Sc3Rh2In3 (Cmcm) / r2SCAN meta-GGA / net moment per formula unit: 0.00 μB
CrO(SO4) (No. 8) / r2SCAN+U / total spin moment per formula unit: 0.00 μB
RbScO2 (P63/mmc) / DFT (PBE) / net magnetic moment: 0.00 μB/formula unit
MgV2TaO6 (No. 146) / r2SCAN meta-GGA (remark: another spin order may be lower) / total moment μ_tot: 5.0 μB per formula unit
Cs2BaFe12O20 (No. 202) / r2SCAN+U / total spin moment: 0.00 μB per formula unit
RbYTe2 (No. 194) / HSE06 hybrid DFT / magnetic moment: 0.00 μB/formula unit
CoNiSi (No. 216) / r2SCAN meta-GGA (remark: another spin order may be lower) / net magnetic moment: 1.98 μB per formula unit
Pt2Sn3 (P63/mmc) / r2SCAN meta-GGA / magnetic moment: 0.00 μB/formula unit